Crystal; Symmetry; Functional; Result
monoclinic Al₂O₃; Pm; r2SCAN meta-GGA; "volume of the conventional unit cell 166.3 Å³; number of formula units Z 3"
R8 Si; -; CHGNet 0.3.0 (machine-learned potential); "conventional cell volume (hexagonal axes) 444.9 Å³; number of atoms in the cell 24; volume per atom 18.54 Å³"
orthorhombic Na₃TbHg₂Pb₂; Fmm2; r2SCAN meta-GGA; unit cell volume (Z = 4) 825.6 Å³
monoclinic Pb₆S₅Se; C2/m; DFT (PBEsol); conventional cell volume (Z = 2) 625.2 Å³